Computed values

rhombohedral B6Sb in No. 166 | r2SCAN meta-GGA | volume of the unit cell (hexagonal axes, Z = 6): 434.8 Å³ | volume per atom: 10.35 Å³
trigonal AlRhW in No. 151 | mBEEF | volume of the unit cell: 128.5 Å³ | number of formula units Z: 3
Fe4As5Te3 in P1 | r2SCAN meta-GGA | volume of the unit cell (Z = 1): 209.4 Å³
cubic H6Mn2Sr in No. 227 | r2SCAN meta-GGA | volume of the unit cell: 632.2 Å³ | number of formula units Z: 8
YFe2Ge2 in I4/mmm | r2SCAN meta-GGA (remark: doubtful: it relaxed to a cell whose proportions differ from the given one's by over 8%) | volume of the unit cell (10 atoms): 167.4 Å³
tetragonal In4PdZn in No. 123 | DFT (PBEsol) | volume of the unit cell (Z = 1): 131.9 Å³
triclinic Ge15HfSe8Te8 in No. 1 | r2SCAN meta-GGA | volume of the unit cell (Z = 1): 866.6 Å³
tetragonal Cr3Pd5Pt2 in No. 123 | optPBE-vdW | volume of the unit cell: 144.0 Å³ | number of formula units Z: 1 | volume per atom: 14.40 Å³